{"compound": "Ba3Ir2Zn7", "space_group": "I4/mmm, tetragonal", "method": "DFT-r2SCAN", "energy above the convex hull [meV per atom]": 47, "energy of cohesion [eV per atom]": 2.87, "total DOS at the Fermi energy [per eV per atom]": 0.34, "unenhanced Sommerfeld coefficient γ [mJ/(mol K²)]": 9.6, "density ρ [g/cm^3]": 6.59, "E_form (SOC) [eV per atom]": -0.310}
{"compound": "CaRuGa5", "space_group": "P4/mmm, tetragonal", "method": "DFT-r2SCAN", "energy above the convex hull [meV per atom]": 124, "energy of cohesion [eV per atom]": 3.59, "total DOS at the Fermi energy [per eV per atom]": 0.42, "unenhanced Sommerfeld coefficient γ [mJ/(mol K²)]": 6.93, "density ρ [g/cm^3]": 6.38}
{"compound": "RuCuP", "space_group": "F-43m, cubic", "method": "DFT-PBEsol", "lowest optical phonon frequency at Γ (imaginary shown as negative) [1/cm]": 222.8, "mean linear thermal expansivity at room temperature [ppm/°C]": 8.370, "Grüneisen parameter at room temperature": 1.894, "isobaric heat capacity Cp at room temperature [J/(mol K)]": 68.76, "entropy at 298.15 K [J/(mol K)]": 81.93}
{"compound": "Ti2PdPt3", "space_group": "Cmmm, orthorhombic", "method": "DFT-r2SCAN", "energy above the convex hull [meV per atom]": 54, "energy of cohesion [eV per atom]": 5.97, "total DOS at the Fermi energy [per eV per atom]": 0.54, "unenhanced Sommerfeld coefficient γ [mJ/(mol K²)]": 7.56, "density ρ [g/cm^3]": 14.41, "E_form (SOC) [eV per atom]": -0.871}